Simulation summary

monoclinic Cu$_{2}$GaAlSe$_{2}$S$_{2}$ (C2), N$_{\mathrm{Se}}$ by r2SCAN with HSE06 band edges (remark: further charges may be stable) -> zero phonon line (electron capture at charge 0) 1.72 eV, relaxation energy (electron capture at charge 0) 0.13 eV, emission peak if radiative (electron capture at charge 0) 1.59 eV, emission width at 300 K (electron capture at charge 0) 0.19 eV
monoclinic Sc$_{2}$Nb$_{4}$In$_{3}$C$_{3}$ (C2/c) by r²SCAN -> volume 16.5 Å³ per atom
Ta6C3N (R3) by r²SCAN -> volume 12.7 Å³ per atom
orthorhombic Sr$_{2}$MgHfO$_{5}$ (Ima2), ion: Cu, by: interstitial, directions: 1 by r2SCAN (on a learned potential's structures, which DFT didn't relax again where its forces were small, with any size correction from that potential's own relaxations) (remark: here with no correction for the supercell's size) -> migration barrier for interstitial Cu along the easiest path 0.81 eV
monoclinic TiVO$_{4}$ (Pm) by r2SCAN+U -> electron mass (along b) 0.99 m_e, electron mass (along a) 1.7 m_e
Mn$_{2}$SSe$_{2}$, freestanding sheet, parallel bilayer, Se-on-S stacking by r2SCAN+rVV10 -> magnetic moment 1.60 μB per atom
GaAlSb2 (R3m) by r2SCAN+rVV10 -> highest mode slope 6.7 cm-1/GPa, highest mode Gruneisen parameter 1.17, least Gruneisen parameter of modes from 50 cm-1 0.9, bulk modulus 57 GPa
rhombohedral Mg$_{6}$In$_{12}$Ga (R$\bar{3}$) by r²SCAN -> volume 24.2 Å³ per atom
triclinic Rb$_{2}$Fe$_{2}$SnSi$_{5}$O$_{16}$ (P1) by r2SCAN+U -> shear modulus 19 GPa, Young's modulus 52 GPa
monoclinic ordered Mg$_{0.5}$Zn$_{0.5}$Rh$_{3}$ (C2/m) by r²SCAN -> states at the Fermi level per eV per atom of its element (Rh 4d) 0.76, states at the Fermi level per eV per atom of its element (Zn 3d) 0.022
MgTi2Zr (P4mm) by LAK -> formation energy 0.04 eV per atom
orthorhombic ThCoGe$_{2}$ (Immm) by r²SCAN -> density 9.77 g/cm³, energy above competing phases 54 meV/atom, cohesive energy 5.19 eV/atom, states at Fermi level 0.42 per eV per atom
tetragonal LaAgTiO$_{4}$ (P4/nmm) by r²SCAN (remark: without LO-TO splitting) -> highest zone-center phonon 848 cm⁻¹
monoclinic Cu$_{3}$Ga$_{4}$ (C2/m) by r²SCAN -> states at the Fermi level per eV per atom of its element (Cu 3d) 0.093, states at the Fermi level per eV per atom of its element (Ga 4s) 0.079, states at the Fermi level per eV per atom of its element (Ga 4p) 0.37
monoclinic HfI$_{2}$Cl$_{2}$ (P2/c) by r2SCAN+rVV10 shifted to the HSE06 gap -> refractive index at 589 nm (at 34° from c) 2.02, refractive index at 589 nm (along b) 2.28, refractive index at 589 nm (at 43° from a) 2.37
cubic KBr(100) deposited on orthorhombic SrGd$_{2}$O$_{4}$(001) by r2SCAN+rVV10 -> work of separation 0.435 J/m², shortest distance across 2.71 Å, interface dipole -0.532 eV
monoclinic Tl$_{3}$BS$_{3}$ (P2$_{1}$/m) by r²SCAN -> elastic constant (C44) 5.8 GPa, elastic constant (C55) 5.6 GPa, elastic constant (C66) 6.4 GPa, elastic constant (C15) 0.6 GPa, elastic constant (C25) 0.5 GPa, elastic constant (C35) -2.5 GPa
tetragonal CoNiZn$_{2}$ (P4/mmm) by r²SCAN -> largest spin moment within a sphere 1.38 μB
ZrCu4Au (F-43m) by r²SCAN -> formation energy -0.29 eV per atom
Li2MgSiSe4 (I-4) by r2SCAN, averaged at 300 K, over all directions -> mean hole mass 1.85 mₑ
monoclinic LuY$_{5}$Bi$_{6}$ (C2/m) by PET-OMAD-S (machine-learned potential) -> volume 30.2 Å³ per atom
Nd(SO4)(OH) (P21/c), Cl on O's site, site 4e at 0.24 0.59 0.04 by DD-RSH-CAM (remark: further charges may be stable; 4f levels left out) -> transition level above valence band (+1/-1) 6.02 eV, transition level below conduction band (+1/-1) 3.59 eV
Al2(CN2)3 (R-3c), holes by r2SCAN + SOC -> Seebeck coefficient at 600 K (doping 1e+18 per cm³) 790 μV/K, Seebeck coefficient at 600 K (doping 1e+19 per cm³) 592 μV/K, Seebeck coefficient at 600 K (doping 1e+20 per cm³) 394 μV/K, Seebeck coefficient at 600 K (doping 1e+21 per cm³) 200 μV/K
NaCl-type SrO, La$_{\mathrm{Sr}}$, at the chemical potential limit most favorable to the defect by r2SCAN with HSE06 band edges (remark: further charges may be stable) -> formation energy with Fermi level in mid gap -1.64 eV